Computed values

Fe$_{x}$Cd$_{1-x}$Pt (x = 0.5) (space group P4/mmm), random solid solution by r²SCAN -> mixing energy 71.5 meV per atom, interaction parameter Ω 0.572 eV per shared site, net magnetic spin moment μ$_{spin}$ 0.94 Bohr magnetons per atom, crystal density 14.87 g cm⁻³, excess volume relative to Vegard's law 1.1 %
ZnSn$_{x}$Ge$_{1-x}$P$_{2}$ (x = 0.125) (space group I$\bar{4}$2d), random solid solution by r²SCAN -> mixing energy 4.7 meV per atom, interaction parameter Ω 0.172 eV per shared site, crystal density 4.22 g cm⁻³, excess volume relative to Vegard's law 0.1 %
AgGa$_{x}$In$_{1-x}$O$_{2}$ (x = 0.1) (space group R$\bar{3}$m), random solid solution by r²SCAN -> mixing energy 7.1 meV per atom, interaction parameter Ω 0.315 eV per shared site, crystal density 7.19 g cm⁻³, excess volume relative to Vegard's law -0.1 %
Sr$_{x}$Ca$_{1-x}$V$_{3}$O$_{7}$ (x = 0.125) (space group Pnma), random solid solution by r2SCAN+U -> mixing energy 1.3 meV per atom, interaction parameter Ω 0.126 eV per shared site, net magnetic spin moment μ$_{spin}$ 0.00 Bohr magnetons per atom, crystal density 3.58 g cm⁻³, excess volume relative to Vegard's law -0.2 %